Calculated properties

Compound, Symmetry, System, Theory, Remark, Result
film of Mg on ZnO (000-1), -, -, r²SCAN with HSE06 band edges, this method failed its lab check, barrier height Φ_Bn -0.32 eV; barrier height Φ_Bp 2.82 eV
LiDyO₂, "Pnma, No. 62", temperature: 300 K, r2SCAN meta-GGA, -, 50% thermal conductivity accumulation frequency at 100 nm grain size 80 cm-1; 90% thermal conductivity accumulation frequency at 100 nm grain size 194 cm-1
K₄Ta₂S₁₁, "P-1, No. 2", -, r²SCAN+rVV10, -, "ratio of bulk to shear moduli (K/G) 2.09; speed of longitudinal sound waves 2.85 km/s; transverse speed of sound 1.54 km/s; mean sound speed 1.72 km/s; Debye temperature θ_D 173 K; κ_ph,min 0.38 W m-1 K-1"
Mg₂ZnTeO₆, "R3, No. 146", holes, HSE06 + SOC, -, max. power factor/τ (T = 300 K) 27 ×10¹⁰ W/(m K² s); max. power factor/τ (T = 600 K) 30 ×10¹⁰ W/(m K² s); max. power factor/τ (T = 900 K) 28 ×10¹⁰ W/(m K² s)